We ran r²SCAN on HgMg2Se3 in Cc (remark: signs depend on the cell's orientation) and found that its SHG coefficient d33 is -30.1 pm/V, its SHG coefficient d12 is -18.7 pm/V, its SHG coefficient d11 is 18.1 pm/V, its SHG coefficient d32 is 13.4 pm/V, its SHG coefficient d31 is 12.5 pm/V and its SHG coefficient d13 is 0.95 pm/V. We ran HSE06 on PdSb2O6 in P4_2/mnm and found that its calculated smallest direct gap is 1.20 eV. We ran r2SCANh on FeSbS in P21/c and found that its calculated band gap Eg is 1.3 eV. When RuFe4Ti5 in P4/mmm is calculated with r²SCAN, the bulk modulus B is 210 GPa. We ran HSE06 on Mo11Hf6PdO48 in Cm and found that its calculated smallest direct gap is 2.36 eV. We ran HSE06 on Ni6OF11 in P1 and found that its magnitude of the largest Ni magnetic moment within atomic spheres is 1.80 μ_B and its magnitude of the largest O magnetic moment within atomic spheres is 0.81 μ_B. When FeSr3NaO6 in R-3c is calculated with r2SCAN+U, the E_above_hull is 0.0 meV/atom and the crystallographic density Dx is 4.90 g/cc. When In3Co2Ba in Cmcm is calculated with r²SCAN, the g(EF) is 0.57 per eV per atom. When TlBSe3 in Cc is calculated with HSE06 + spin-orbit coupling, the undoped Seebeck coefficient along the best-conducting direction at 900 K is -736 uV/K, the intrinsic thermopower along the second most conductive direction at 900 K is -491 uV/K and the Seebeck coefficient α without doping (third most conductive axis, T = 900 K) is 75 uV/K. We ran r2SCAN+U on Fe2MgCu3O8 in R-3m and found that its average Bader volume of Cu is 7.9 Å3, its average Bader volume of Mg is 4.4 Å3, its average Bader volume of Fe is 9.4 Å3 and its average Bader volume of O is 12.0 Å3. We ran r²SCAN on Ir3CoK4S8 in R-3m and found that its E_above_hull is 23 meV/atom, its cohesive energy per atom is 4.17 eV/atom, its crystallographic density Dx is 5.55 g/cc, its formation energy E_f calculated with spin–orbit coupling (SOC) is -0.855 eV/atom and its E_coh with spin-orbit coupling is 4.02 eV/atom. When a neutral missing O atom (VO) in MgCaGeO4 olivine (site 4c at 0.42 0.25 0.27, O-rich) is calculated with r²SCAN, the unrelaxed formation energy E_f is 4.77 eV and the change in net magnetic moment is 0.0 μ_B.